{"compound": "YBi3S6", "space_group": "P21/m, no. 11", "method": "r²SCAN+rVV10", "rigidity modulus [GPa]": 18.7, "elastic modulus [GPa]": 49.6, "Poisson's ratio": 0.33, "volumetric mass density [g/cm3]": 6.02, "inverse volume compressibility [GPa]": 46.3, "universal anisotropy factor AU": 1.2}
{"compound": "zircon-structured yttrium phosphate (100)–CuAu(101) interface", "method": "r²SCAN+rVV10", "remark": "this method failed a lab check: a work of adhesion's change between two substrates", "work of interfacial separation per unit area [J m-2]": 0.69, "work of adhesion (limited to the metal's work of cohesion) [J m-2]": 0.69, "wetting angle θ [degrees]": 120}
{"compound": "Ti4Ga5Al", "space_group": "P4/m, no. 83", "method": "r2SCAN", "average Bader charge of Ti [e]": 1.03, "average Bader charge of Ga [e]": -0.85, "average Bader charge of Al [e]": 0.16}
{"compound": "Ba2BiIrO6", "space_group": "P-1", "method": "r2SCAN", "rigidity modulus [GPa]": 42.4, "elastic modulus [GPa]": 115, "Poisson's ratio": 0.36, "volumetric mass density [g/cm3]": 8.39, "inverse volume compressibility [GPa]": 137, "universal anisotropy factor AU": 0.30}
{"compound": "rhombohedral Al4C3", "space_group": "R-3m, no. 166", "system": "V_Al defect, 6c site (0, 0, 0.29)", "method": "r²SCAN with HSE06 band edges", "zero-phonon line energy E_ZPL for capture of a hole by the defect with charge -3 [eV]": 1.67, "Franck-Condon shift dFC for capture of a hole by a center of charge -3 [eV]": 0.42, "average vibrational quantum for hole capture by a center of charge -3 [meV]": 67, "lower bound to the Huang-Rhys S factor for hole capture at a centre in charge state -3": 6.3, "classical nonradiative hole-trapping barrier (defect charge -3 before capture) [eV]": 0.93, "peak photon energy emitted if hole capture by the -3 charge state is radiative [eV]": 1.25}
{"compound": "Mo2Ga2C", "space_group": "P63/mmc, no. 194", "method": "r2SCAN", "rigidity modulus [GPa]": 94, "elastic modulus [GPa]": 237}
{"compound": "Pd4Cu3Ga2", "system": "(10-10) surface slab, roughly 7 angstroms thick, using the ordered phase's crystallographic axes, outermost copper atoms replaced by zinc", "method": "HISS", "vacuum work function [eV]": 4.48}
{"compound": "scheelite-type LaAsO4", "system": "Si_As defect", "method": "HSE06", "acceptor ionization energy (0/-) [eV]": 1.25, "(0/-) defect level below the bottom of the conduction band [eV]": 5.02}